First-principles data

r2SCAN run on orthorhombic Rb5NbO4F2 (Amm2, orthorhombic) finished: electron mass (along b) = 0.54 m_e, electron mass (along c) = 0.61 m_e, electron mass (along a) = 0.62 m_e